Calculated properties

DFT (PBE) gives TiCoB [Pnma] a cell volume V (Z = 4) of 124.4 Å³ and a volume per atom of 10.37 Å³.

DFT (PBEsol) predicts that CaPbZrHfO6 [I-4, no. 82] has a unit cell volume (Z = 2) of 266.2 Å³.

MACE-MPA-0+D3(BJ) (machine-learned potential) predicts that InAlAsBi [Pmm2, no. 25] has a volume of the unit cell (4 atoms) of 119.5 Å³ and a volume per atom of 29.87 Å³.

PET-OMat-S (machine-learned potential) gives Hf2W7 [P-3m1, no. 164] a cell volume (Z = 1) of 153.1 Å³.

DFT (PBEsol) gives Sc2IrNiPt2 [C2/m] a unit cell volume of 190.0 Å³, a number of formula units Z of 2 and a volume per atom of 15.83 Å³.

hybrid DFT (HSE06) gives NiPdAg4 [Pmmm, no. 47] a cell volume V of 95.61 Å³ and a number of formula units Z of 1.

OFR2 predicts that ordered Y2Mg0.5Zn0.5 [P4/mmm, no. 123] has a unit cell volume of 162.9 Å³, a number of atoms in the cell of 6 and a volume per atom of 27.14 Å³.

SevenNet-l3i5 (machine-learned potential) gives PdCu4Ag [F-43m, no. 216] a cell volume of 324.9 Å³ and a number of formula units Z of 4.

DFT (r2SCAN) predicts that CaY3Ir8 [R3m, no. 160] has a cell volume (hexagonal axes) of 642.2 Å³ and a number of atoms in the cell of 36.

DFT (r2SCAN) gives Ta5V [P4/mmm] a cell volume V of 103.8 Å³ and a number of atoms in the cell of 6.

DFT (r2SCAN) gives Ru2Nb2C3 [C2/m] a unit cell volume of 167.0 Å³ and a number of atoms in the cell of 14.

DFT (r2SCAN) gives Ag2SiTe3 [Cm, no. 8] a unit cell volume (12 atoms) of 366.2 Å³.

PET-MAD-S 1.6 (machine-learned potential) predicts that La6Cu2SiGeSe14 [P3, no. 143] has a volume of the unit cell (24 atoms) of 619.1 Å³.

DFT (r2SCAN) gives NaAlGe [P4/nmm, no. 129] a cell volume (6 atoms) of 126.4 Å³ and a volume per atom of 21.06 Å³.

MACE-MPA-0 (machine-learned potential) predicts that Al3Cu4 [I4/mmm, no. 139] has a volume of the conventional unit cell of 185.5 Å³, a number of atoms in the cell of 14 and a volume per atom of 13.25 Å³.

PET-OMAD-S (machine-learned potential) predicts that C2Ge3Si3 [Cm, no. 8] has a unit cell volume of 249.1 Å³ and a number of formula units Z of 2.